DFT results

## Na$_3$Li$_2$NpO$_6$ (space group C2/m)
r2SCAN meta-GGA results
CB1–CB2 separation: 0.86 eV
effective mass of a hole (m*$_h$): 3.9 m_0
valence band DOS mass: 8.3 m_0
valence band effective density of states N$_v$ at room temperature: 6e+20 per cm³
E(VB) − E(VB−1): 0.06 eV